Computed values

According to r2SCANh, As1 I1 Se2 Zn4 (No. 121) has a calculated band gap of 2.07 eV.
At the r2SCAN meta-GGA level, Ag1 Ge1 In1 S3 (No. 63) shows a formation energy of -0.39 eV/atom.
According to MACE-MPA-0 (machine-learned potential), MgCdZn2O4 (magnesium cadmium zinc oxide) (No. 121) has a bulk modulus of 108 GPa.
According to r2SCAN meta-GGA, C1 Cs1 K1 N2 (No. 8) has a field gradient Vzz (Cs) of -5.67 ×10²¹ V/m², a field gradient's asymmetry (Cs) of 0.94, a quadrupole coupling size (Cs) of 0.470 MHz, a highest NQR line (Cs) of 0.091 MHz, a field gradient Vzz (K) of 0.78 ×10²¹ V/m² and a field gradient's asymmetry (K) of 0.83.
At the r2SCAN with HSE06 band edges level, the crystalline HfNbN2/amorphous Al2O3 interface, interfacial oxygen 7 nm⁻² (remark: a learned potential made the glass; doubtful) shows a hole barrier of 3.119 eV.
At the r2SCAN+rVV10 level, Ba4HfS6 (barium hafnium sulfide) (No. 167) shows a quadrupole coupling size (S) of 3.06 MHz and a highest NQR line (S) of 1.76 MHz.
At the r2SCAN+U, scaled to measurement level, B6 Cd1 O18 Sr6 Zr1 (No. 148) shows an energy of Mn²⁺'s emission from r2SCAN+U of 2.11 eV.
At the r2SCAN meta-GGA level, Pd5ZnAl2 (I4/mmm) shows a mean interband ε2 from 800 to 2500 nm of 23.